Compound; Space group; Functional; Result
monoclinic CoGeS4; P2/m; r²SCAN+rVV10; "unit cell volume 206.3 Å³; number of formula units Z 2"
SrMg2Ag3; P6/mmm; GGA-PBEsol; unit cell volume (Z = 1) 132.7 Å³
hexagonal CrCoSi; P63/mmc; GGA-PBEsol; unit cell volume (Z = 2) 66.37 Å³
tetragonal ScTiNi2; P4/mmm; r²SCAN; "unit cell volume (4 atoms) 58.29 Å³; volume per atom 14.57 Å³"
tetragonal Ti3Al; I4/mmm; r²SCAN; "unit cell volume 134.4 Å³; number of atoms in the cell 8"
cubic Ti2MoCu; Fm-3m; EAM (force field); unit cell volume (Z = 4) 255.1 Å³
MgB2C2; I4/mcm; HSE; "unit cell volume (20 atoms) 181.8 Å³; volume per atom 9.090 Å³"
orthorhombic AlBP2; Amm2; PBE+D3(BJ); "unit cell volume 448.0 Å³; number of formula units Z 6; volume per atom 18.67 Å³"
cubic Pb3Ir3O11; Pn-3; r²SCAN; unit cell volume (Z = 4) 862.9 Å³
Tl4Br3Cl; Pm-3m; PW91; "unit cell volume 292.8 Å³; number of formula units Z 1; volume per atom 36.60 Å³"
rhombohedral CsAlC2O6; R-3; PET-OMat-S (machine-learned potential); "unit cell volume (hexagonal axes) 406.4 Å³; number of formula units Z 3"
trigonal In2AlSb2As; P3m1; GGA-PBEsol; "unit cell volume 184.2 Å³; number of atoms in the cell 6; volume per atom 30.69 Å³"
monoclinic La3Au8Ga3; C2/m; r²SCAN; "unit cell volume 592.2 Å³; number of atoms in the cell 28"
LaRh2Zn5; Immm; GGA-PBEsol; unit cell volume (16 atoms) 271.1 Å³
Co2NiRuSi8; Pmm2; r²SCAN; "unit cell volume 158.2 Å³; number of formula units Z 1"
orthorhombic TiMo3N2; Imm2; PET-MAD-S 1.6 (machine-learned potential); "unit cell volume 142.7 Å³; number of atoms in the cell 12"
BaMgGa3; I-4m2; r²SCAN; unit cell volume (Z = 2) 236.7 Å³
orthorhombic CoPd3Si8; Cmmm; r²SCAN; unit cell volume (24 atoms) 358.0 Å³
monoclinic GaZr7Mo8O32; C2; HSE; "unit cell volume 992.6 Å³; number of formula units Z 2; volume per atom 10.34 Å³"
AgAlO2; P63/mmc; HSE; "unit cell volume 88.24 Å³; number of atoms in the cell 8; volume per atom 11.03 Å³"
orthorhombic K2MgTi5O12; Amm2; r²SCAN; "unit cell volume 534.4 Å³; number of formula units Z 2; volume per atom 13.36 Å³"
trigonal Cu3As5TeO18; P321; r²SCAN; unit cell volume (27 atoms) 279.2 Å³
cubic CsClO4; F-43m; r²SCAN; "unit cell volume 573.6 Å³; number of atoms in the cell 24; volume per atom 23.90 Å³"
rhombohedral Ga3AlN2Sb2; R3m; r²SCAN; "unit cell volume (hexagonal axes) 460.7 Å³; number of atoms in the cell 24; volume per atom 19.19 Å³"
orthorhombic BaTa2O6; Pbam; GGA-PBE; "unit cell volume 256.1 Å³; number of atoms in the cell 18; volume per atom 14.23 Å³"
orthorhombic SiO2; Pbca; GGA-PBEsol; "unit cell volume 195.0 Å³; number of atoms in the cell 24"
trigonal SiC; P3m1; GGA-PBEsol; "unit cell volume 64.41 Å³; number of atoms in the cell 6; volume per atom 10.74 Å³"
tetragonal LiAlO2; P41212; SevenNet-0 (machine-learned potential); "unit cell volume 173.3 Å³; number of atoms in the cell 16"
ScPS; P4/nmm; GGA-PBEsol; "unit cell volume 95.90 Å³; number of formula units Z 2"
alpha-GaN; -; PET-MAD-S 1.6 (machine-learned potential); unit cell volume (4 atoms) 45.48 Å³
Cr(O2)F4; P-1; r²SCAN+rVV10; unit cell volume (7 atoms) 91.07 Å³
Ti3IrB4; Pmmm; r²SCAN; unit cell volume (8 atoms) 80.64 Å³